* IrCo3Ta in Cmmm: r2SCAN meta-GGA volume 12.7 Å³/atom